r²SCAN gives the 119Sn nuclear gamma resonance (NGR) spectrum of Sr2MnSn2O8 [C2/m, #12] an isomeric shift of Sn referred to CaSnO3 or SnO2 of 0.28 mm/s, a quadrupole splitting ΔEQ of Sn of -0.89 mm/s, a Vzz(Sn) of 10.3 ×10²¹ V/m² and an EFG asymmetry (Sn) of 0.52. r2SCAN+rVV10 gives the 119Sn nuclear gamma resonance (NGR) spectrum of BiSn2Te3 [Immm, #71] an isomeric shift of Sn referred to CaSnO3 or SnO2 of 3.40 mm/s, a quadrupole splitting ΔEQ of Sn of -0.22 mm/s, a Vzz(Sn) of 2.60 ×10²¹ V/m² and an EFG asymmetry (Sn) of 0.04. r²SCAN predicts that the 119Sn nuclear gamma resonance (NGR) spectrum of Na2NpSnS4 [P2/m, #10] has an isomeric shift of Sn referred to CaSnO3 or SnO2 of 3.90 mm/s, a quadrupole splitting ΔEQ of Sn of -0.12 mm/s, a Vzz(Sn) of 1.34 ×10²¹ V/m² and an EFG asymmetry (Sn) of 0.59. r²SCAN gives the 119Sn Mössbauer spectrum of ilmenite-type MnSnO3 [R-3] an isomeric shift of Sn referred to CaSnO3 or SnO2 of 0.26 mm/s, a quadrupole splitting ΔEQ of Sn of -0.36 mm/s, a Vzz(Sn) of 4.29 ×10²¹ V/m² and an EFG asymmetry (Sn) of 0.00. r²SCAN predicts that the 119Sn nuclear gamma resonance (NGR) spectrum of Ca5Ag2Sn [I4/mcm, #140] has an isomeric shift of Sn referred to CaSnO3 or SnO2 of 1.88 mm/s, a quadrupole splitting ΔEQ of Sn of -0.26 mm/s, a Vzz(Sn) of 3.16 ×10²¹ V/m² and an EFG asymmetry (Sn) of 0.00. r²SCAN predicts that the 119Sn nuclear gamma resonance (NGR) spectrum of AgIn3Sn [Fmmm, #69] has an isomeric shift of Sn referred to CaSnO3 or SnO2 of 2.83 mm/s and a quadrupole splitting ΔEQ of Sn of -0.03 mm/s. r²SCAN predicts that the 119Sn Mössbauer spectrum of K2NpSnO6 [Fm-3m] has an isomeric shift of Sn referred to CaSnO3 or SnO2 of 0.13 mm/s, a quadrupole splitting ΔEQ of Sn of 0.00 mm/s, a Vzz(Sn) of 0.016 ×10²¹ V/m² and an EFG asymmetry (Sn) of 0.00. r²SCAN predicts that the 119Sn nuclear gamma resonance (NGR) spectrum of Hf2SnN [R3m, #160] has an isomeric shift of Sn referred to CaSnO3 or SnO2 of 1.95 mm/s, a quadrupole splitting ΔEQ of Sn of 2.05 mm/s, a Vzz(Sn) of -24.8 ×10²¹ V/m² and an EFG asymmetry (Sn) of 0.00. r²SCAN predicts that the 119Sn nuclear gamma resonance (NGR) spectrum of Ba2InSn [P21/m, #11] has an isomeric shift of Sn referred to CaSnO3 or SnO2 of 1.96 mm/s, a quadrupole splitting ΔEQ of Sn of 0.86 mm/s, a Vzz(Sn) of -9.54 ×10²¹ V/m² and an EFG asymmetry (Sn) of 0.76. r²SCAN gives the 119Sn nuclear gamma resonance (NGR) spectrum of BaAuSn [Imm2, #44] an isomeric shift of Sn referred to CaSnO3 or SnO2 of 2.05 mm/s, a quadrupole splitting ΔEQ of Sn of -0.90 mm/s, a Vzz(Sn) of 10.9 ×10²¹ V/m² and an EFG asymmetry (Sn) of 0.07. r2SCAN+rVV10 predicts that the 119Sn nuclear gamma resonance (NGR) spectrum of Cs2BaSnO4 [I-4, #82] has an isomeric shift of Sn referred to CaSnO3 or SnO2 of 0.59 mm/s, a quadrupole splitting ΔEQ of Sn of -0.62 mm/s, a Vzz(Sn) of 7.45 ×10²¹ V/m² and an EFG asymmetry (Sn) of 0.00. r²SCAN gives the 119Sn nuclear gamma resonance (NGR) spectrum of Ru2TaSn [I4/mmm, #139] an isomeric shift of Sn referred to CaSnO3 or SnO2 of 1.20 mm/s, a quadrupole splitting ΔEQ of Sn of -0.14 mm/s, a Vzz(Sn) of 1.63 ×10²¹ V/m² and an EFG asymmetry (Sn) of 0.00. r2SCAN+rVV10 predicts that the 119Sn nuclear gamma resonance (NGR) spectrum of K2SnI4 [Cmmm, #65] has an isomeric shift of Sn referred to CaSnO3 or SnO2 of 4.07 mm/s, a quadrupole splitting ΔEQ of Sn of -0.11 mm/s, a Vzz(Sn) of 1.19 ×10²¹ V/m² and an EFG asymmetry (Sn) of 0.74. r2SCAN+rVV10 gives the 119Sn nuclear gamma resonance (NGR) spectrum of K4SnBr6 [R-3c, #167] an isomeric shift of Sn referred to CaSnO3 or SnO2 of 4.23 mm/s, a quadrupole splitting ΔEQ of Sn of 0.05 mm/s, a Vzz(Sn) of -0.66 ×10²¹ V/m² and an EFG asymmetry (Sn) of 0.00. r²SCAN predicts that the 119Sn nuclear gamma resonance (NGR) spectrum of SrMnSn [P4/nmm, #129] has an isomeric shift of Sn referred to CaSnO3 or SnO2 of 1.74 mm/s, a quadrupole splitting ΔEQ of Sn of -0.25 mm/s, a Vzz(Sn) of 3.01 ×10²¹ V/m² and an EFG asymmetry (Sn) of 0.00. r2SCAN+rVV10 predicts that the 119Sn nuclear gamma resonance (NGR) spectrum of AgInSnBr6 [P42nm, #102] has an isomeric shift of Sn referred to CaSnO3 or SnO2 of 4.17 mm/s, a quadrupole splitting ΔEQ of Sn of 0.16 mm/s, a Vzz(Sn) of -1.90 ×10²¹ V/m² and an EFG asymmetry (Sn) of 0.21.